Formula & Symmetry & Method & Result \\
\hline
HfTiNb2 & F-43m, No. 216 & r²SCAN & unit cell volume 303.4 Å³; number of formula units Z 4 \\
TiMoN2 & Pmm2, No. 25 & r²SCAN & unit cell volume (4 atoms) 39.27 Å³ \\
ZrPt5Ga2 & I4/mmm, No. 139 & r²SCAN & unit cell volume (16 atoms) 247.4 Å³ \\
CoCu3Si8P12 & P1 & r²SCAN & unit cell volume 427.0 Å³; number of formula units Z 1; volume per atom 17.79 Å³ \\
CeBi3Se6 & P21/m, No. 11 & r²SCAN+rVV10 & unit cell volume 551.8 Å³; number of atoms in the cell 20 \\
SnBi3Sb6 & R3m, No. 160 & r²SCAN+rVV10 & unit cell volume (hexagonal axes, Z = 3) 958.8 Å³ \\
Ru2CoSn & Fm-3m, No. 225 & SevenNet-l3i5 (machine-learned potential) & unit cell volume (Z = 4) 234.6 Å³ \\
CaIrB & P-6m2, No. 187 & PBEsol & unit cell volume 49.36 Å³; number of atoms in the cell 3 \\
HfNiSiAs & P4/nmm, No. 129 & MACE-MPA-0 (machine-learned potential) & unit cell volume 125.0 Å³; number of atoms in the cell 8 \\
ZrTiSe3Te & P3m1, No. 156 & rVV10 & unit cell volume (6 atoms) 154.5 Å³; volume per atom 25.76 Å³ \\
SrAuBi & P-6m2, No. 187 & PET-MAD-S 1.6 (machine-learned potential) & unit cell volume (3 atoms) 91.00 Å³; volume per atom 30.33 Å³ \\
HfZr5C6 & P6/mmm, No. 191 & TM & unit cell volume 160.1 Å³; number of atoms in the cell 12; volume per atom 13.34 Å³ \\
SrFe6Sb & C2/m, No. 12 & r²SCAN & unit cell volume (128 atoms) 2350 Å³; volume per atom 18.36 Å³ \\
TaGeW2Si2 & Amm2, No. 38 & r²SCAN & unit cell volume 180.3 Å³; number of formula units Z 2; volume per atom 15.02 Å³ \\
Pb3Ti2SnO9 & Pm, No. 6 & MACE-MPA-0 (machine-learned potential) & unit cell volume 220.7 Å³; number of formula units Z 1 \\
NiGa2S4 & C2 & r²SCAN & unit cell volume (14 atoms) 288.4 Å³; volume per atom 20.60 Å³ \\